Computed values

r²SCAN gives In4GeSb2Te (I-42m) a unit cell volume (16 atoms) of 544.3 Å³ and a volume per atom of 34.02 Å³.
r2SCAN+U predicts that GaCu2SrF8 (P-1) has a unit cell volume of 159.8 Å³ and a number of formula units Z of 1.
MACE-MPA-0 (machine-learned potential) gives BaMg2PtAg (Fmm2) a cell volume V of 501.7 Å³ and a number of formula units Z of 4.
r2SCAN+rVV10 gives CuNbTe2 (P63mc) a cell volume (8 atoms) of 183.4 Å³ and a volume per atom of 22.92 Å³.
HSE12s predicts that Pb5GaMn6Zr (P-6m2) (remark: not the ground state) has a volume of the unit cell of 289.9 Å³ and a number of formula units Z of 1.
SCAN gives Mo2VBa2KO9 (P-3m1) a unit cell volume (15 atoms) of 188.7 Å³.
BEEF-vdW gives NbSn2TiS8 (P3m1) a unit cell volume (Z = 1) of 279.7 Å³ and a volume per atom of 23.31 Å³.
HSE06 predicts that ZnDyPO (R-3m) has a volume of the unit cell (hexagonal axes, 24 atoms) of 395.0 Å³.
MS2 gives Sr2SnS3F2 (Pnma) a volume of the conventional unit cell (Z = 4) of 670.1 Å³.
r2SCAN+U gives NaFeF3 (sodium iron trifluoride) (Cmcm) a volume of the conventional unit cell of 234.2 Å³ and a number of formula units Z of 4.
MACE-MPA-0 (machine-learned potential) predicts that Cu3PtAs2 (P-4m2) has a volume of the unit cell of 91.07 Å³ and a number of formula units Z of 1.
PET-OMAD-S+D3(BJ) (machine-learned potential) predicts that epsilon-indium monoselenide has a cell volume V (Z = 4) of 218.6 Å³.
OFR2 predicts that vacancy-ordered double perovskite cesium tellurium bromide has a unit cell volume (36 atoms) of 1275 Å³.
r²SCAN predicts that ZnLi2GeS4 (I-4) has a conventional cell volume (16 atoms) of 319.5 Å³.
MACE-MPA-0 (machine-learned potential) predicts that Tl3TaS4 (I-43m) has a unit cell volume (Z = 2) of 467.4 Å³.
PBEsol predicts that SnO2 (tin dioxide) (Pbca) has a cell volume V (Z = 8) of 306.5 Å³.
LDA gives LiH (lithium hydride) (Fm-3m) a conventional cell volume (8 atoms) of 61.04 Å³ and a volume per atom of 7.630 Å³.
PBEsol predicts that MgAu2Al (Cm) has a volume of the unit cell (8 atoms) of 134.1 Å³.
SOGGA11 gives CuAuV4C2 (P-6m2) a volume of the unit cell (8 atoms) of 99.61 Å³.
PET-OMat-S (machine-learned potential) predicts that ordered In0.5Ga0.5Sb (Cm) has a volume of the conventional unit cell of 211.1 Å³ and a number of atoms in the cell of 8.
r²SCAN predicts that Co3NiGe4 (Pm) has a conventional cell volume (8 atoms) of 103.6 Å³.
r2SCAN+rVV10 gives ZnNa2SiTe4 (C2) a cell volume of 490.9 Å³, a number of atoms in the cell of 16 and a volume per atom of 30.68 Å³.
r²SCAN predicts that CdMg4S5 (R3m) has a unit-cell volume (hexagonal axes) of 696.6 Å³, a number of formula units Z of 3 and a volume per atom of 23.22 Å³.
PBEsol gives CoPTe (Pmn21) a unit cell volume (Z = 2) of 99.22 Å³.